Computed values

La4Pb8S22V5 [P-1] was studied in r2SCAN+rVV10, where its largest atomic moment equals 1.55 μB, its magnetisation equals 0.00 T and its lead of parallel spins over the best other order equals -4 meV per magnetic atom.
NiO4TcZn [P1] was studied in r2SCAN+U, where its hole mass (at 4° from the normal to the ab plane) equals 4.2 m_e, its hole mass (at 21° from b) equals 11 m_e and its hole mass (at 22° from a) equals 26 m_e.
Ca2La2Pt3 [R-3m] was studied in r2SCAN, where its formation energy equals -0.99 eV per atom.
AlHf3Mn8 [Cm] was studied in r2SCAN, where its net magnetic moment equals 0.01 μB per atom.
Within r2SCAN, S2ScY [R3m] is found to have a formation energy of -2.16 eV per atom.
Within Meep, on r2SCAN+rVV10, ullmannite-type PdSSb is found to have a wire-grid extinction ratio at 193 nm of 20.6 dB and a wire-grid transmittance at 193 nm of 27 %.
Within r2SCAN+rVV10, Sr2RhN [P4/mmm] is found to have a colour CIELAB (L*) of 76, a colour CIELAB (a*) of -4, a colour CIELAB (b*) of 3 and a colour CIELAB (C*) of 5.
Within r2SCAN+rVV10, Ca2Fr3I7 [I4/mmm] is found to have a computed least direct gap of 4.33 eV, a computed band gap with spin-orbit coupling of 3.93 eV and a computed least direct gap with spin-orbit coupling of 3.98 eV.
brownmillerite In2O5Sr2 [Ima2] (temp. 300 K) was studied in r2SCAN, where its frequency below which heat is carried (50%) equals 46 cm-1 and its frequency below which heat is carried (90%) equals 172 cm-1.
Ir4MgSn3Y2 [P-4m2] was studied in r2SCAN, where its interband ε2 (3 eV) equals 13 and its interband ε2 (5 eV) equals 7.5.
Within r2SCAN with HSE06 band edges, F_O in Ba2Na2O2S4U [P-1] (growth conditions giving the lowest defect formation energy) is found to have a formation energy with Fermi level in mid gap of 0.36 eV.
Ag2HgGeSe4 [I-42m] was studied in HSE06, where its computed band gap equals 0.51 eV.
Within r2SCAN, Ni4TlYb [F-43m] is found to have a volume of 14.2 Å³ per atom.
CaCu6Si2 [P4/mmm] was studied in r2SCAN (remark: +1.36 eV on another face), where its adsorption energy of H less that of S by r2SCAN equals 1.74 eV.
Bi3As5O12 [P1] was studied in r2SCAN+D4, where its lowest optical vibration at Γ equals 37 cm⁻¹, its highest vibration at Γ, with the longitudinal shift equals 820 cm⁻¹ and its least principal static permittivity equals 8.74.
Within r2SCAN+U, MgMoO6Ta [P42nm] is found to have a mean spins with what they induce (Mo) of 1 μB.
Co3MnPt2 [C2/m] (under uniaxial strain of -0.75% in the [010] direction) was studied in r2SCAN, where its net magnetic moment equals 1.76 μB per atom.
Within r2SCAN, neutral V_O in LiNbO3-type zinc metagermanate (O-rich limit) is found to have a formation energy of 4.61 eV.
Within r2SCAN, B3NbSc [Cmcm] is found to have an interband ε2 (3 eV) of 14 and an interband ε2 (5 eV) of 10.
Within r2SCAN, BSe4Y5 [I4/m] is found to have a field gradient Vzz (B) of 0.59 ×10²¹ V/m², a field gradient's asymmetry (B) of 0.00, a quadrupole coupling size (B) of 0.584 MHz, a highest NQR line (B) of 0.292 MHz, a field gradient Vzz (Se) of 3.36 ×10²¹ V/m² and a field gradient's asymmetry (Se) of 0.30.
InO2Sn [R-3m] was studied in Eliashberg theory (on r2SCAN's linear response, with PBEsol's spin-orbit correction), where its Sommerfeld coefficient γ in r2SCAN, with any correction for spin-orbit coupling equals 1.81 mJ/(mol K²), its superconducting temperature by anisotropic Eliashberg theory in r2SCAN, with any correction for spin-orbit coupling equals 2.4 K, its electron-phonon coupling λ equals 0.59, its superconducting temperature by isotropic Eliashberg theory equals 1.6 K, its spread of the superconducting gap over the Fermi surface in r2SCAN, with any correction for spin-orbit coupling equals 124 % and its London penetration depth without defects in r2SCAN, with any correction for spin-orbit coupling equals 44 nm.
Within r2SCAN+rVV10, C22H18Br4O4 [C2/m] is found to have a mean Bader basin volume (C) of 8.8 Å³, a mean Bader basin volume (H) of 6.2 Å³, a mean Bader basin volume (O) of 15.4 Å³ and a mean Bader basin volume (Br) of 33.4 Å³.
Within r2SCAN, B6RuSc2 [Pbam] is found to have an electrons per atom (filled shells, Sc 3d) of 1.8, a band centre from the Fermi level (filled shells, Sc 3d) of -3.55 eV, an electrons per atom (filled shells, Ru 4d) of 7.0, a band centre from the Fermi level (filled shells, Ru 4d) of -3.69 eV, an electrons per atom (filled shells, B 2p) of 2.6 and a band centre from the Fermi level (filled shells, B 2p) of -4.82 eV.
Within r2SCAN+D4, Ac2BiPtSb [P-6m2] is found to have a shear modulus of 30 GPa and a Young's modulus of 79 GPa.